DFT results

Compound; Space group; Functional; M_tot [μB per formula unit]
Bi1 Cu1 P2 Se6; P3̄1c, No. 163; r²SCAN+D4; 0.00